{"compound": "Ba3Cr2S6", "space_group": "R-3c", "method": "r2SCAN meta-GGA", "bulk over shear modulus": 1.77, "longitudinal sound speed [km/s]": 4.77, "transverse sound speed [km/s]": 2.71, "mean sound speed [km/s]": 3.01, "Debye temperature [K]": 312, "minimum lattice thermal conductivity [W/(m K)]": 0.68}
{"compound": "ScPd2AuZn2", "space_group": "P-3m1", "method": "r2SCAN meta-GGA", "remark": "metallic, and in good metals electrons carry most of the heat", "bulk over shear modulus": 4.87, "longitudinal sound speed [km/s]": 4.07, "transverse sound speed [km/s]": 1.63, "mean sound speed [km/s]": 1.85, "Debye temperature [K]": 220, "minimum lattice thermal conductivity [W/(m K)]": 0.65}